When Th2TaVN6 [P21/c] is calculated with r2SCAN meta-GGA, the E$_{form}$ is -1.55 eV per atom.
We ran r2SCAN with HSE06 band edges on Ni at the Sn position in calcium tin oxide Ca$_{2}$SnO$_{4}$ [Pbam, #55] (remark: further charges may be stable) and found that its ZPL for capture of a valence-band hole (initial charge state -1) is 2.26 eV, its reorganization energy for hole capture by the q = -1 defect is 0.94 eV, its mean phonon energy ħω for hole capture at q = -1 is 50 meV, its lower bound to the Huang-Rhys S factor for hole capture at a centre in charge state -1 is 19.0, its crossing-point barrier for nonradiative multiphonon hole capture by the center in charge state -1 is 0.46 eV and its luminescence peak if a centre of charge -1 captures a hole radiatively is 1.32 eV.
When Sc3Ir2Sn3 [P-62m] is calculated with r2SCAN meta-GGA, the electron occupation of the 3d subshell per scandium atom is 1.9, the E$_{F}$-referenced center of mass of the occupied Sc 3d partial DOS is -2.37 eV, the electron occupation of the 5d subshell per iridium atom is 8.1, the E$_{F}$-referenced center of mass of the occupied Ir 5d partial DOS is -2.68 eV, the electron occupation of the 5s subshell per tin atom is 1.4 and the E$_{F}$-referenced center of mass of the occupied Sn 5s partial DOS is -7.76 eV.
When MgPd$_{2}$Ga$_{5}$ intermetallic [Immm, #71] is calculated with r2SCAN meta-GGA (remark: elastically unstable), the density is 7.19 g/cm^3.
When CoPt$_{2}$Al$_{4}$ intermetallic [R$\bar{3}$m, #166] (+2.4% biaxial strain in the (0001) plane, other dimensions held) is calculated with DFT (PBEsol), the calculated band gap E$_{g}$ is 0.00 eV.
We ran r2SCAN meta-GGA on the tantalum aluminum nitride Ta$_{3}$Al$_{2}$N [P4$_{1}$32, #213] and found that its calculated band gap in the presence of spin-orbit coupling is 0.00 eV.
When conduction electrons in calcium indium oxide CaIn$_{2}$O$_{4}$ [Fd$\bar{3}$m, #227] is calculated with r2SCAN+SOC, the (PF/τ)_max (300 K) is 2.3 ×10¹⁰ W/(m K² s), the (PF/τ)_max (600 K) is 6.5 ×10¹⁰ W/(m K² s) and the (PF/τ)_max (900 K) is 12 ×10¹⁰ W/(m K² s).
When CuS$_{2}$O$_{4}$P$_{2}$F$_{12}$ [Fdd2, #43] is calculated with r2SCAN meta-GGA, the average net Bader charge per Cu atom is 1.45 e, the average net Bader charge per P atom is 4.00 e, the average net Bader charge per S atom is 2.55 e, the average net Bader charge per O atom is -1.21 e and the average net Bader charge per F atom is -0.81 e.